Computed values

Crystal & Space group & System & Functional & Remark & Result & expt. \\
\hline
Ag$_{3}$Au$_{4}$Sn$_{2}$ & P$\bar{1}$ & - & DFT-r2SCAN & - & R(450 nm) 65 %; R(550 nm) 70 %; R(633 nm) 73 %; R(650 nm) 73 % & - \\
Br$_{6}$OSr$_{4}$ & P6$_{3}$mc & at 600 K & r2SCAN+rVV10 & - & lattice thermal conductivity along the a axis within a single 100 nm grain 0.50 W/(m K); intragranular κ$_{lat}$ along the b axis (grain size 100 nm) 0.50 W/(m K); lattice thermal conductivity along the c axis within a single 100 nm grain 0.49 W/(m K) & - \\
amorphous Si–B–O–N (22.7 at.% Si, 15.8 at.% B, 46.1 at.% O and 15.4 at.% N) & - & - & r2SCAN with HSE06's shift & a learned potential made the glass & calculated Tauc band gap 5.894 eV; n (λ = 633 nm) 1.585 & - \\
Ba5Te4I & Immm & - & r2SCAN+rVV10 & - & Fermi-level DOS including spin-orbit effects 0.29 per eV per atom & - \\
AlAs$_{2}$K$_{2}$Na & Ibam & - & r2SCAN+rVV10 & - & root-mean-square displacement of aluminum atoms along a at 298 K 0.103 Å; r.m.s. amplitude of vibration of aluminum parallel to the b axis at 298 K 0.107 Å; rms displacement of Al along c at 298 K 0.098 Å; root-mean-square displacement of arsenic atoms along a at 298 K 0.108 Å; r.m.s. amplitude of vibration of arsenic parallel to the b axis at 298 K 0.114 Å; rms displacement of As along c at 298 K 0.099 Å & - \\
Ru2Al3 & I4/mmm & - & DFT-HSE06 & - & lowest optical phonon frequency at Γ (imaginary shown as negative) 151.5 cm^-1 & - \\
Al$_{3}$Cu$_{3}$Se$_{8}$Si & P$\bar{4}$ & - & DFT-r2SCAN & - & electron band mass 0.21 m₀ & - \\
Sc2Mg3AgAu2 & P-4m2 & - & DFT-r2SCAN & - & B$_{0}$ 82 GPa & - \\
GaGeO$_{3}$ & P$\bar{3}$1m & - & DFT-r2SCAN & - & enthalpy of formation -1.82 eV atom⁻¹ & - \\
SrAgSeF & P4/nmm & electrons & HSE06 + SOC & - & highest power factor normalised by the relaxation time at 300 K 2.2 ×10¹⁰ W/(m K² s); highest power factor normalised by the relaxation time at 600 K 5.9 ×10¹⁰ W/(m K² s); highest power factor normalised by the relaxation time at 900 K 10 ×10¹⁰ W/(m K² s) & - \\
amorphous Zn–Sn–Al–O (35.3 at.% Zn, 6 at.% Sn, 4.6 at.% Al and 54.1 at.% O) & - & - & r2SCAN+rVV10 & a learned potential made the glass & density 5.542 g cm⁻³; Young's modulus 99.188 GPa; average coordination number of the cations 4.418; average bond length 1.977 Å; ΔE$_{f}$ -1.770 eV atom⁻¹ & - \\
O$_{2}$V & Pnma & - & r2SCAN+U & - & effective mass of electrons along the crystallographic a axis 0.65 m₀; electron effective mass along [001] 2.8 m₀; effective electron mass in the b direction 5.7 m₀ & - \\
Al$_{3}$PdPt$_{2}$Zr$_{3}$ & P$\bar{6}$2m & - & DFT-r2SCAN & - & enthalpy of formation -1.03 eV atom⁻¹ & - \\
O$_{4}$PtSn & Cmmm & - & DFT-r2SCAN & - & E$_{hull}$ 27 meV atom⁻¹; cohesive energy 4.60 eV atom⁻¹; density 9.09 g cm⁻³; ΔE$_{f}$ with SOC -1.235 eV atom⁻¹ & - \\
NbTa$_{10}$ & C2/m & - & DFT-r2SCAN & - & interband part of Im ε(ω) at a photon energy of 0.5 eV 17; interband part of Im ε(ω) at a photon energy of 0.75 eV 7.2; interband part of Im ε(ω) at a photon energy of 1 eV 6.5; interband part of Im ε(ω) at a photon energy of 1.25 eV 7.4; interband part of Im ε(ω) at a photon energy of 1.5 eV 7.3; interband part of Im ε(ω) at a photon energy of 2 eV 6.0 & - \\
AuNi$_{2}$Pd$_{3}$Zn$_{6}$ & I4mm & - & DFT-PBEsol & - & Voigt–Reuss–Hill shear modulus 54.40 GPa; VRH-averaged elastic modulus E 147.0 GPa; ω$_{max}$(Γ) of the simulation cell 240.4 cm^-1; Poisson's ratio (Voigt–Reuss–Hill average) 0.351; longitudinal sound velocity v$_{l}$ (polycrystalline) 4.700 km/s; polycrystalline shear wave velocity 2.252 km/s & - \\
gaspéite (CNiO$_{3}$) & - & - & DFT-r2SCAN & - & B$_{0}$ 147 GPa & bulk modulus 131 GPa \\
cubic carbon(110) covered by TmIn$_{3}$(110), lattice match 4 & - & - & r2SCAN+rVV10 & - & d$_{min}$ (film–substrate) 2.24 Å & - \\
Ag$_{6}$Al$_{2}$Ga$_{3}$ & R$\bar{3}$m & - & DFT-r2SCAN & - & hyperbolic spectral bandwidth Δ(ħω) 0.00 eV; average imaginary part of the interband relative permittivity (800–2500 nm) 38 & - \\
NaPuRbS$_{3}$ & P2$_{1}$/m & - & r2SCAN+rVV10 & - & electron band mass 13.00 m₀ & - \\
4H-CSi & - & interstitial Pt, in the growth that favours it most & r2SCAN with HSE06 band edges & further charges may be stable & ΔE$_{f}$(q = +4) with the Fermi energy at the VBM 8.29 eV; ΔE$_{f}$(q = +3) with the Fermi energy at the VBM 8.33 eV; ΔE$_{f}$(q = +2) with the Fermi energy at the VBM 7.33 eV; ΔE$_{f}$(q = +1) with the Fermi energy at the VBM 8.16 eV; ΔE$_{f}$(q = 0) with the Fermi energy at the VBM 9.70 eV & - \\
Hf$_{4}$MoZn$_{3}$ & P4/mmm & - & DFT-r2SCAN & - & modulus of elasticity in shear 59.3 GPa; Young's modulus 154 GPa; Poisson coefficient 0.30; density 11.6 g cm⁻³; bulk modulus B 129 GPa; A$_{U}$ 0.56 & - \\
Ag$_{2}$Se$_{4}$W & I$\bar{4}$2m & - & DFT-r2SCAN & - & powder d$_{eff}$ 36.8 pm/V; maximum SHG coefficient d for parallel pump and harmonic polarizations 50.2 pm/V; Miller's delta 0.177 pm/V & - \\
AuH$_{5}$Rb$_{2}$ & I4mm & +1.2% biaxial strain in the (001) plane & DFT-r2SCAN & - & atomic volume 20.1 Å³/atom & - \\